Compound; Symmetry; Theory; Result
RuNbSi; P4/nmm; MACE-MPA-0 (machine-learned potential); "volume of the conventional unit cell 92.50 Å³; number of atoms in the cell 6; volume per atom 15.42 Å³"
Ni₃Ru₃Mo₂; P6̄m2; PBEsol; "volume of the conventional unit cell 101.9 Å³; number of formula units Z 1; volume per atom 12.74 Å³"
Sn₁₅TcGe₃₁Si₁₆O; P1; r²SCAN; volume of the unit cell (Z = 1) 1540 Å³
Sr3Ir8Ge7Si; P4mm; r²SCAN; "conventional cell volume 368.0 Å³; number of atoms in the cell 19; volume per atom 19.37 Å³"
La3AuTe2; C2/m; r2SCAN+rVV10; "unit-cell volume 782.4 Å³; number of formula units Z 4"
AlTc₁₆Zr₄Sc₃; P3m1; PBEsol; unit cell volume (24 atoms) 392.6 Å³
Ni₄Na₃K₃O₈; P1; r2SCAN+U; "conventional cell volume 271.1 Å³; number of formula units Z 1; volume per atom 15.06 Å³"
MoTa₂S₂Se₄; P3m1; rev-vdW-DF2; "unit cell volume (9 atoms) 191.1 Å³; volume per atom 21.23 Å³"
AlPt₂ScCa; I4̄m2; PET-MAD-S 1.6 (machine-learned potential); "unit cell volume (Z = 2) 205.1 Å³; volume per atom 20.51 Å³"
MnTa₂; I4/mmm; r²SCAN; conventional cell volume (6 atoms) 92.94 Å³
ScNaK₂F₆; I4/m; PBEsol; "conventional cell volume 300.7 Å³; number of formula units Z 2"
Ge3Sn2S5Se5; P3m1; r2SCAN+rVV10; "cell volume 340.4 Å³; number of atoms in the cell 15"
Ag₃Cu₅Pd; Imm2; PBEsol; "unit cell volume 245.1 Å³; number of atoms in the cell 18; volume per atom 13.62 Å³"
EuBa₂Sb₂; P3̄m1; MACE-MPA-0 (machine-learned potential); cell volume V (5 atoms) 211.5 Å³
Ga₂Ru₃B₂; Cmmm; r2SCAN+SOC; "unit cell volume 158.3 Å³; number of atoms in the cell 14; volume per atom 11.31 Å³"
AlV₃; Cmcm; r2SCAN+rVV10; cell volume V (Z = 4) 218.7 Å³
Zn₃Ag₂; P3̄m1; SOGGA; unit cell volume (5 atoms) 83.51 Å³
Cu₈Au; I4/mmm; PBEsol; "unit cell volume 215.9 Å³; number of atoms in the cell 18"
ZrHfNi₄Si₄; Cmmm; PET-OMat-S (machine-learned potential); unit cell volume (20 atoms) 273.0 Å³
CrCo₃La₄O₁₂; P1̄; r2SCAN+U; cell volume V (Z = 1) 226.6 Å³
rock-salt ZrN; -; rSCAN; "cell volume V 95.63 Å³; number of formula units Z 4; volume per atom 11.95 Å³"
Ti4MoWAl6; C2/m; HSE06; "conventional cell volume 373.1 Å³; number of formula units Z 2"
Si₃N₄; R3̄; r²SCAN; "unit cell volume (hexagonal axes, 126 atoms) 1300 Å³; volume per atom 10.32 Å³"
InAu₂Y₂; Cmmm; r²SCAN; "volume of the unit cell 235.8 Å³; number of formula units Z 2"